Simulation summary

Task: estimate the LDA result for ordered SnS$_{0.75}$Se$_{1.25}$ (space group Cm, No. 8).
Answer: cell volume V (24 atoms) 561.1 Å³

Task: estimate the r²SCAN result for the Pd-Zr-Ga compound Pd$_2$ZrGa (space group Fm$\bar{3}$m, No. 225).
Answer: unit cell volume 263.5 Å³, number of atoms in the cell 16 and volume per atom 16.47 Å³

Q: What does r2SCAN+SOC give for the hafnium boride Hf$_3$B$_2$ (space group P4/mbm, No. 127)?
A: The cell volume V (Z = 2) is 145.0 Å³.

Task: estimate the PET-OMat-S (machine-learned potential) result for the Pt-Pd-Ni compound PtPdNi$_2$ (space group P4mm, No. 99).
Answer: unit cell volume 52.77 Å³ and number of atoms in the cell 4

Task: estimate the r2SCAN+rVV10 result for C$_6$H$_{14}$Cl$_4$N$_2$Pd (space group P$\bar{1}$, No. 2).
Answer: cell volume (54 atoms) 556.2 Å³ and volume per atom 10.30 Å³

Q: What does OFR2 give for Nb3P2 (space group P4/mbm)?
A: The unit cell volume (Z = 2) is 152.8 Å³ and the volume per atom is 15.28 Å³.

Task: estimate the r²SCAN result for the zirconium mercury nitride Zr$_{13}$Hg$_6$N$_8$ (space group P$\bar{3}$m1, No. 164).
Answer: unit cell volume (27 atoms) 439.8 Å³ and volume per atom 16.29 Å³

Task: estimate the r2SCAN+rVV10 result for the cesium scandium telluride CsScTe$_2$ (space group R$\bar{3}$m, No. 166).
Answer: volume of the conventional unit cell (hexagonal axes) 425.3 Å³ and number of atoms in the cell 12